First-principles data

Compound	Symmetry	Functional	Result
Hf₂MgPt₉	P4/mmm	r²SCAN	ΔE_hull 0.0 meV per atom; cohesive energy 6.47 eV atom⁻¹; electronic density of states at the Fermi level N(EF) 0.54 per eV per atom; Sommerfeld constant without mass enhancement 15.1 mJ/(mol K²); D_calc 18.76 g/cm^3; spin-orbit-corrected formation energy per atom -0.975 eV atom⁻¹
CaZnSbF	P4/nmm	r²SCAN	heat capacity Cv at 50 K 32.4 J/(mol K); heat capacity Cv at 100 K 66.0 J/(mol K); heat capacity Cv at 200 K 88.4 J/(mol K); heat capacity Cv at 298 K 94.4 J/(mol K); heat capacity Cv at 600 K 98.4 J/(mol K); heat capacity Cv at 1000 K 99.2 J/(mol K)
Ca2NiPtP2	Pmc21	r²SCAN	ΔE_hull 7 meV per atom; cohesive energy 4.70 eV atom⁻¹; electronic density of states at the Fermi level N(EF) 0.10 per eV per atom; Sommerfeld constant without mass enhancement 1.44 mJ/(mol K²); D_calc 5.87 g/cm^3; spin-orbit-corrected formation energy per atom -1.145 eV atom⁻¹
AlBiO₆Rh	P3̄1c	r²SCAN	vib. entropy (50 K) 8.1 J/(mol K); vib. entropy (100 K) 33.3 J/(mol K); vib. entropy (200 K) 95.4 J/(mol K); vib. entropy (298 K) 153.9 J/(mol K); vib. entropy (600 K) 287.1 J/(mol K); vib. entropy (1000 K) 396.0 J/(mol K)